| compound | symmetry | functional | result |
|---|---|---|---|
| NaCl-type barium sulfide | - | PET-OMAD-S (machine-learned potential) | cell volume 255.5 Å³; number of atoms in the cell 8 |
| Mo4PtRh3 | Cmm2 | r2SCAN+SOC | cell volume 234.0 Å³; number of atoms in the cell 16; volume per atom 14.62 Å³ |
| CsCl-type CuPd | - | r²SCAN | cell volume (Z = 1) 26.56 Å³ |
| wurtz-stannite copper zinc silicon sulfide | - | PET-OMat-S+D3(BJ) (machine-learned potential) | cell volume (16 atoms) 282.1 Å³; volume per atom 17.63 Å³ |
| Cu3Ni | Pm-3m | MEAM (force field) | cell volume 46.30 Å³; number of formula units Z 1 |
| N2NbTa | P-6m2 | PET-OMat-S (machine-learned potential) | cell volume (4 atoms) 44.10 Å³ |
| rhombohedral lanthanum oxyfluoride | - | r²SCAN | cell volume (hexagonal axes, 18 atoms) 287.1 Å³ |
| magnesium silicon nitride | R3m | PET-OMat-S+D3(BJ) (machine-learned potential) | cell volume (hexagonal axes, 12 atoms) 129.4 Å³ |